DFT results

FeNi$_{6}$Pd (P4/mmm, no. 123)
functional: r2SCAN
bulk modulus: 209 GPa

TaMoTe$_{4}$ (Pmn2$_{1}$, no. 31)
functional: r²SCAN+rVV10
bulk modulus: 48 GPa

CuAlSiSe$_{4}$ (I$\bar{4}$, no. 82)
functional: r²SCAN+rVV10
bulk modulus: 49 GPa

Y4Co4Si3Ge (I4mm)
functional: PBEsol
bulk modulus: 103 GPa

Y2Ni12P7 (P-6)
functional: r²SCAN+rVV10
bulk modulus: 191 GPa

Na$_{15}$CuMo$_{8}$O$_{32}$ (R$\bar{3}$m, no. 166)
functional: r2SCAN
bulk modulus: 62 GPa

Hf$_{3}$Pt$_{4}$ (R$\bar{3}$, no. 148)
functional: r2SCAN
bulk modulus: 203 GPa

Sr$_{2}$Ni$_{3}$ZnGe$_{4}$ (P$\bar{4}$m2, no. 115)
functional: r2SCAN
bulk modulus: 90 GPa

LaNdRhIrO6 (Cm)
functional: r2SCAN
bulk modulus: 204 GPa

RbLaSTe (R3m)
functional: PBEsol
bulk modulus: 33 GPa

Cs$_{2}$YbFe(CN)$_{6}$ (Fm$\bar{3}$m, no. 225)
functional: r2SCAN
bulk modulus: 48 GPa

Rh$_{2}$NiSb (I4/mmm, no. 139)
functional: PBEsol
bulk modulus: 221 GPa